Within DFT-r2SCAN, SrCu$_{3}$Ga$_{2}$ (Cmcm, no. 63) is found to have an E$_{hull}$ of 43 meV per atom, a cohesive energy (E$_{coh}$) of 3.45 eV atom⁻¹, a Fermi-level density of states of 0.42 per eV per atom, a band-structure Sommerfeld coefficient γ$_{band}$ of 5.94 mJ/(mol K²) and a crystallographic density D$_{x}$ of 6.59 g/cm^3.
Within PBEsol+DMFT, MgTi$_{2}$Ir$_{3}$ (P4/mmm, no. 123) is found to have an electronic specific heat coefficient C$_{el}$/T of 8.346 mJ/(mol K²).
NbCo$_{5}$Ga$_{4}$ (P4/mmm, no. 123) was studied in DFT-r2SCAN, where its E$_{hull}$ equals 67 meV per atom, its cohesive energy (E$_{coh}$) equals 4.33 eV atom⁻¹, its Fermi-level density of states equals 0.32 per eV per atom, its band-structure Sommerfeld coefficient γ$_{band}$ equals 7.5 mJ/(mol K²) and its crystallographic density D$_{x}$ equals 8.99 g/cm^3.
Pt2AgAu (R-3m) was studied in DFT-r2SCAN, where its E$_{hull}$ equals 20 meV per atom, its cohesive energy (E$_{coh}$) equals 4.44 eV atom⁻¹, its Fermi-level density of states equals 0.42 per eV per atom, its band-structure Sommerfeld coefficient γ$_{band}$ equals 3.92 mJ/(mol K²), its crystallographic density D$_{x}$ equals 17.84 g/cm^3 and its DFT+SOC formation energy equals -0.022 eV atom⁻¹.
Within DFT-r2SCAN, Sr$_{2}$Pt$_{3}$CuSb$_{4}$ (P$\bar{4}$m2, no. 115) is found to have an E$_{hull}$ of 35 meV per atom, a cohesive energy (E$_{coh}$) of 4.25 eV atom⁻¹, a Fermi-level density of states of 0.36 per eV per atom, a band-structure Sommerfeld coefficient γ$_{band}$ of 8.6 mJ/(mol K²), a crystallographic density D$_{x}$ of 9.38 g/cm^3 and a DFT+SOC formation energy of -0.757 eV atom⁻¹.
Within PBEsol+DMFT, tetragonal Fe$_{2}$B is found to have an electronic specific heat coefficient C$_{el}$/T of 43.65 mJ/(mol K²). Experiment gives it a Sommerfeld coefficient of 10.641 mJ/(mol K²).
Within PBEsol+DMFT, Ru$_{2}$Ni$_{3}$ (C2/m, no. 12) is found to have an electronic specific heat coefficient C$_{el}$/T of 28.405 mJ/(mol K²).
half-Heusler LiGaSi was studied in DFT-r2SCAN, where its heat capacity at constant volume (50 K) equals 11.1 J/(mol K), its heat capacity at constant volume (100 K) equals 30.3 J/(mol K), its heat capacity at constant volume (200 K) equals 55.8 J/(mol K), its heat capacity at constant volume (298 K) equals 65.1 J/(mol K), its heat capacity at constant volume (600 K) equals 72.3 J/(mol K) and its heat capacity at constant volume (1000 K) equals 73.8 J/(mol K).
Within DFT-r2SCAN, Ru3CuAl4 (Pmmm) is found to have an E$_{hull}$ of 0.0 meV per atom, a cohesive energy (E$_{coh}$) of 5.34 eV atom⁻¹, a Fermi-level density of states of 0.23 per eV per atom, a band-structure Sommerfeld coefficient γ$_{band}$ of 4.24 mJ/(mol K²) and a crystallographic density D$_{x}$ of 7.49 g/cm^3.
Y3Co2Ga (P4/mmm) (-2.25% biaxial strain in the (001) plane, other dimensions held) was studied in PBEsol+DMFT, where its electronic specific heat coefficient C$_{el}$/T equals 24.036 mJ/(mol K²).
Within PBEsol+DMFT, LaPtPdGa2 (P4/nmm) is found to have an electronic specific heat coefficient C$_{el}$/T of 7.935 mJ/(mol K²).
Within PBEsol+DMFT, LaTa$_{2}$Fe$_{3}$ (P4/mmm, no. 123) is found to have an electronic specific heat coefficient C$_{el}$/T of 21.570 mJ/(mol K²).
K$_{3}$NaTh$_{2}$O$_{6}$ (C2/c, no. 15) was studied in DFT-r2SCAN, where its heat capacity at constant volume (50 K) equals 66 J/(mol K), its heat capacity at constant volume (100 K) equals 150 J/(mol K), its heat capacity at constant volume (200 K) equals 234 J/(mol K), its heat capacity at constant volume (298 K) equals 265 J/(mol K), its heat capacity at constant volume (600 K) equals 289 J/(mol K) and its heat capacity at constant volume (1000 K) equals 295 J/(mol K).
Ca$_{2}$YCu$_{4}$Ge$_{4}$ (Immm, no. 71) was studied in DFT-r2SCAN, where its E$_{hull}$ equals 30 meV per atom, its cohesive energy (E$_{coh}$) equals 4.09 eV atom⁻¹, its Fermi-level density of states equals 0.40 per eV per atom, its band-structure Sommerfeld coefficient γ$_{band}$ equals 10.3 mJ/(mol K²) and its crystallographic density D$_{x}$ equals 6.06 g/cm^3.
Within PBEsol+DMFT, the (001) surface of CaCo4Sn6 (I-42m) (9.3 Å film) is found to have an electronic specific heat coefficient C$_{el}$/T of 8.03 mJ/(mol K²).
LiNiI$_{4}$ (P2/m, no. 10) was studied in PBEsol+DMFT, where its electronic specific heat coefficient C$_{el}$/T equals 19.176 mJ/(mol K²).
τ-boride Zr$_{2}$Ni$_{21}$B$_{6}$ was studied in DFT-r2SCAN, where its phonon contribution to the entropy (T = 50 K) equals 29 J/(mol K), its phonon contribution to the entropy (T = 100 K) equals 160 J/(mol K), its phonon contribution to the entropy (T = 200 K) equals 452 J/(mol K), its phonon contribution to the entropy (T = 298 K) equals 684 J/(mol K), its phonon contribution to the entropy (T = 600 K) equals 1148 J/(mol K) and its phonon contribution to the entropy (T = 1000 K) equals 1508 J/(mol K).
Within PBEsol+DMFT, NiI$_{3}$ (R$\bar{3}$, no. 148) is found to have an electronic specific heat coefficient C$_{el}$/T of 24.760 mJ/(mol K²).
Within DFT-r2SCAN, CoNiSi$_{4}$ (R$\bar{3}$m, no. 166) is found to have an E$_{hull}$ of 0.0 meV per atom, a cohesive energy (E$_{coh}$) of 5.10 eV atom⁻¹, a Fermi-level density of states of 0.17 per eV per atom, a band-structure Sommerfeld coefficient γ$_{band}$ of 2.40 mJ/(mol K²) and a crystallographic density D$_{x}$ of 5.03 g/cm^3.
Within DFT-r2SCAN, BaMg$_{9}$Rh$_{2}$ (I4$_{1}$/amd, no. 141) is found to have an E$_{hull}$ of 14 meV per atom, a cohesive energy (E$_{coh}$) of 2.61 eV atom⁻¹, a Fermi-level density of states of 0.50 per eV per atom, a band-structure Sommerfeld coefficient γ$_{band}$ of 14.2 mJ/(mol K²) and a crystallographic density D$_{x}$ of 3.49 g/cm^3.
Within DFT-r2SCAN, ζ′-Au$_{5}$Sn is found to have an E$_{hull}$ of 35 meV per atom, a cohesive energy (E$_{coh}$) of 3.40 eV atom⁻¹, a Fermi-level density of states of 0.28 per eV per atom, a band-structure Sommerfeld coefficient γ$_{band}$ of 3.90 mJ/(mol K²), a crystallographic density D$_{x}$ of 16.6 g/cm^3 and a DFT+SOC formation energy of -0.001 eV atom⁻¹. Experiment gives it a density of 17.08 g/cm³ (ζ', hcp) and a formation enthalpy of -34.8 kJ/mol (ζ′, hcp).
Within PBEsol+DMFT, TiNb$_{2}$CN$_{2}$ (P3m1, no. 156) is found to have an electronic specific heat coefficient C$_{el}$/T of 14.658 mJ/(mol K²).
Sc$_{3}$Cu$_{2}$ (P4/mmm, no. 123) was studied in DFT-r2SCAN, where its E$_{hull}$ equals 33 meV per atom, its cohesive energy (E$_{coh}$) equals 4.17 eV atom⁻¹, its Fermi-level density of states equals 0.69 per eV per atom, its band-structure Sommerfeld coefficient γ$_{band}$ equals 8.15 mJ/(mol K²) and its crystallographic density D$_{x}$ equals 4.67 g/cm^3.
infinite-layer CaCuO$_{2}$ (+1.6% biaxial strain in the (110) plane) was studied in PBEsol+DMFT, where its electronic specific heat coefficient C$_{el}$/T equals 3.832 mJ/(mol K²).